Computed values

With DFT (r2SCAN), we obtain for Mo$_3$Co$_3$Al$_2$ (space group R32) (at a pressure of 4 GPa) a lattice parameter a of 6.916 angstrom, a unit-cell parameter c of 7.531 angstrom, a density ρ of 8.281 g/cm^3, an average distance from each atom to its closest neighbor of 2.412 angstrom, a smallest first-neighbour distance of aluminum of 2.542 angstrom and a maximum distance from Al to its first-shell neighbors of 3.009 angstrom.

Calculations on LaYCu$_3$ (space group Cmcm) with DFT (r2SCAN) yield a density of states at the Fermi energy of 0.70 per eV per atom.

With DFT (r2SCAN), we obtain for Cs$_3$NaCd$_2$F$_9$ (space group P-3m1) a m(Cd) of 0.11 μB.

Calculations on Co$_4$PdCu (space group P-6) (ε_[11-20] = +1.6%, uniaxial) with PBEsol+DMFT yield a maximum long-time d-shell magnetic moment in the paramagnetic phase of 1.172 μB, a largest instantaneous d-electron local moment of 1.716 μB and a QP mass enhancement of 3.072.

With DFT (r2SCAN), we obtain for P$_2$O$_5$ (space group Fdd2) an average partial charge on phosphorus by Bader partitioning of 3.86 e and an average partial charge on oxygen by Bader partitioning of -1.55 e.

With r2SCAN+U+rVV10, we obtain for KAgMnBr$_4$ (space group P2$_1$/m) a main component V$_{zz}$ of the EFG tensor at Mn of 2.58 ×10²¹ V/m², an EFG asymmetry parameter η at the Mn site of 0.76, a modulus of the manganese nuclear quadrupole coupling e²Qq/h of 20.6 MHz and a frequency of the uppermost Mn NQR line of 5.67 MHz.

With DFT (r2SCAN), we obtain for CaBeB2O5 (space group P21/c) a static dielectric constant κ of 9.

Calculations on P4/nmm PrOI(001) on Pm-3m BaSnO3(100), fit 2 with r2SCAN+rVV10 with HSE06 band edges (remark: 4f levels left out) yield a barrier height for holes going from PrOI to BaSnO$_3$ of -0.272 eV and a barrier height for electrons going from BaSnO$_3$ to PrOI of 1.46 eV.